DFT results

| compound | symmetry | theory | magnetic moment [μB per atom] |
|---|---|---|---|
| NbZrTi2O8 | P422 | TM | 0.08 |
| Ca3Zn4Si4 | Immm | DFT (r2SCAN) | 0.00 |
| YMoB4 | Pbam | DFT (r2SCAN) | 0.00 |
| CaIr2O6 | P-31m | DFT (r2SCAN) | 0.00 |